Within r2SCAN, Sr2CaGeO (space group P4/mmm) is found to have an ε″ (interband, 0.5 eV) of 6.6, an ε″ (interband, 0.75 eV) of 7.1, an ε″ (interband, 1 eV) of 7.3, an ε″ (interband, 1.25 eV) of 7.8, an ε″ (interband, 1.5 eV) of 8.1 and an ε″ (interband, 2 eV) of 8.9.
Within r2SCAN, pyrite-type PbO2 (space group Pa-3) is found to have an ε″ (interband, 3 eV) of 3.1 and an ε″ (interband, 5 eV) of 6.6.
Pd4AuHgAs (space group P4/mmm) was studied in r2SCAN, where its ε″ (interband, 3 eV) equals 11 and its ε″ (interband, 5 eV) equals 5.6.
PaNi2H6 (space group P6/mmm) was studied in r2SCAN, where its ε″ (interband, 0.5 eV) equals 22, its ε″ (interband, 0.75 eV) equals 16, its ε″ (interband, 1 eV) equals 17, its ε″ (interband, 1.25 eV) equals 13, its ε″ (interband, 1.5 eV) equals 10 and its ε″ (interband, 2 eV) equals 11.
BaP5 (space group P21/m) was studied in r²SCAN+rVV10, where its ε″ (interband, 3 eV) equals 6.0 and its ε″ (interband, 5 eV) equals 10.
Within r2SCAN, Pr3Ni6Si2 (space group Im-3m) is found to have an ε″ (interband, 0.5 eV) of 66, an ε″ (interband, 0.75 eV) of 59, an ε″ (interband, 1 eV) of 36, an ε″ (interband, 1.25 eV) of 34, an ε″ (interband, 1.5 eV) of 50 and an ε″ (interband, 2 eV) of 23.
Within r2SCAN, Ca2TiIr3 (space group P63/mmc) is found to have an ε″ (interband, 0.5 eV) of 43, an ε″ (interband, 0.75 eV) of 31, an ε″ (interband, 1 eV) of 29, an ε″ (interband, 1.25 eV) of 34, an ε″ (interband, 1.5 eV) of 29 and an ε″ (interband, 2 eV) of 26.
Within r2SCAN, Ca3Mg (space group P63/mmc) is found to have an ε″ (interband, 3 eV) of 2.8 and an ε″ (interband, 5 eV) of 3.5.
Ni4IrZn3 (space group Pmma) was studied in r2SCAN, where its ε″ (interband, 0.5 eV) equals 116, its ε″ (interband, 0.75 eV) equals 82, its ε″ (interband, 1 eV) equals 55, its ε″ (interband, 1.25 eV) equals 47, its ε″ (interband, 1.5 eV) equals 38 and its ε″ (interband, 2 eV) equals 22.
LaRuIrSi2 (space group I-4m2) was studied in r2SCAN, where its ε″ (interband, 3 eV) equals 12 and its ε″ (interband, 5 eV) equals 11.
Within r2SCAN, Nb2Ni9Au (space group P4/mmm) is found to have an ε″ (interband, 0.5 eV) of 27, an ε″ (interband, 0.75 eV) of 59, an ε″ (interband, 1 eV) of 66, an ε″ (interband, 1.25 eV) of 59, an ε″ (interband, 1.5 eV) of 59 and an ε″ (interband, 2 eV) of 36.
MgTi4S8 (space group C2/m) was studied in r2SCAN, where its ε″ (interband, 0.5 eV) equals 2.1, its ε″ (interband, 0.75 eV) equals 0.46, its ε″ (interband, 1 eV) equals 1.0, its ε″ (interband, 1.25 eV) equals 7.1, its ε″ (interband, 1.5 eV) equals 7.0 and its ε″ (interband, 2 eV) equals 8.6.
Within r2SCAN, Hf3ZrMn2 (space group P4/mmm) is found to have an ε″ (interband, 3 eV) of 12 and an ε″ (interband, 5 eV) of 8.8.
Sr2PdCu (space group P21/m) was studied in r2SCAN, where its ε″ (interband, 3 eV) equals 7.0 and its ε″ (interband, 5 eV) equals 2.9.
Within r2SCAN, Zr6SbN (space group R-3) is found to have an ε″ (interband, 3 eV) of 15 and an ε″ (interband, 5 eV) of 8.2.
Within r2SCAN, PtSc6Se5 (space group C2/m) is found to have an ε″ (interband, 0.5 eV) of 35, an ε″ (interband, 0.75 eV) of 29, an ε″ (interband, 1 eV) of 21, an ε″ (interband, 1.25 eV) of 19, an ε″ (interband, 1.5 eV) of 15 and an ε″ (interband, 2 eV) of 7.8.
Within r2SCAN, Ba3Cu4Si4 (space group C2/m) is found to have an ε″ (interband, 0.5 eV) of 51, an ε″ (interband, 0.75 eV) of 30, an ε″ (interband, 1 eV) of 27, an ε″ (interband, 1.25 eV) of 16, an ε″ (interband, 1.5 eV) of 15 and an ε″ (interband, 2 eV) of 11.
Within r2SCAN, Li3WRh4 (space group I4/mmm) is found to have an ε″ (interband, 3 eV) of 19 and an ε″ (interband, 5 eV) of 7.8.
Within r2SCAN, TiPt2Ga2 (space group Pmmn) is found to have an ε″ (interband, 3 eV) of 16 and an ε″ (interband, 5 eV) of 9.8.
CaPdGa3 (space group Cmcm) was studied in r2SCAN, where its ε″ (interband, 3 eV) equals 11 and its ε″ (interband, 5 eV) equals 6.3.
Within r2SCAN, SrCaMg2 (space group P4/mmm) is found to have an ε″ (interband, 0.5 eV) of 30, an ε″ (interband, 0.75 eV) of 10, an ε″ (interband, 1 eV) of 13, an ε″ (interband, 1.25 eV) of 9.9, an ε″ (interband, 1.5 eV) of 7.9 and an ε″ (interband, 2 eV) of 9.6.
Within r2SCAN, La2Pt3Ga4Sn (space group P-4m2) is found to have an ε″ (interband, 3 eV) of 11 and an ε″ (interband, 5 eV) of 8.8.
Sc2GaAl3 (space group Pmm2) was studied in r2SCAN, where its ε″ (interband, 0.5 eV) equals 23, its ε″ (interband, 0.75 eV) equals 26, its ε″ (interband, 1 eV) equals 29, its ε″ (interband, 1.25 eV) equals 28, its ε″ (interband, 1.5 eV) equals 28 and its ε″ (interband, 2 eV) equals 19.
In5Bi (space group Cmmm) was studied in r2SCAN, where its ε″ (interband, 0.5 eV) equals 213, its ε″ (interband, 0.75 eV) equals 107, its ε″ (interband, 1 eV) equals 66, its ε″ (interband, 1.25 eV) equals 44, its ε″ (interband, 1.5 eV) equals 34 and its ε″ (interband, 2 eV) equals 23.
Nb8Ir (space group Fmmm) was studied in r2SCAN, where its ε″ (interband, 0.5 eV) equals 97, its ε″ (interband, 0.75 eV) equals 73, its ε″ (interband, 1 eV) equals 49, its ε″ (interband, 1.25 eV) equals 37, its ε″ (interband, 1.5 eV) equals 35 and its ε″ (interband, 2 eV) equals 33.
IrPtB (space group P21/m) was studied in r2SCAN, where its ε″ (interband, 3 eV) equals 11 and its ε″ (interband, 5 eV) equals 8.4.
Within r²SCAN+rVV10, La8Ir3AuTe4 (space group R-3m) is found to have an ε″ (interband, 3 eV) of 16 and an ε″ (interband, 5 eV) of 8.7.
NbRu2Zn (space group P4/mmm) was studied in r2SCAN, where its ε″ (interband, 0.5 eV) equals 41, its ε″ (interband, 0.75 eV) equals 38, its ε″ (interband, 1 eV) equals 22, its ε″ (interband, 1.25 eV) equals 14, its ε″ (interband, 1.5 eV) equals 13 and its ε″ (interband, 2 eV) equals 29.
Within r2SCAN, EuNi2Ge2 (space group I4/mmm) is found to have an ε″ (interband, 0.5 eV) of 77, an ε″ (interband, 0.75 eV) of 46, an ε″ (interband, 1 eV) of 20, an ε″ (interband, 1.25 eV) of 14, an ε″ (interband, 1.5 eV) of 11 and an ε″ (interband, 2 eV) of 8.7.
Within r²SCAN+rVV10, Ba4PAt3 (space group Cmmm) is found to have an ε″ (interband, 0.5 eV) of 20, an ε″ (interband, 0.75 eV) of 10, an ε″ (interband, 1 eV) of 5.4, an ε″ (interband, 1.25 eV) of 3.1, an ε″ (interband, 1.5 eV) of 1.9 and an ε″ (interband, 2 eV) of 1.0.
Sc2RuAg (space group Fm-3m) was studied in r2SCAN, where its ε″ (interband, 0.5 eV) equals 12, its ε″ (interband, 0.75 eV) equals 25, its ε″ (interband, 1 eV) equals 36, its ε″ (interband, 1.25 eV) equals 40, its ε″ (interband, 1.5 eV) equals 20 and its ε″ (interband, 2 eV) equals 14.
Within r2SCAN, Mg2AgIn (space group P4/mmm) is found to have an ε″ (interband, 0.5 eV) of 89, an ε″ (interband, 0.75 eV) of 55, an ε″ (interband, 1 eV) of 35, an ε″ (interband, 1.25 eV) of 25, an ε″ (interband, 1.5 eV) of 22 and an ε″ (interband, 2 eV) of 19.